According to HSE06+D3, Pb<sub>3</sub>BiV<sub>3</sub>O<sub>12</sub> (space group Cc) has a computed smallest direct gap of 3.89 eV.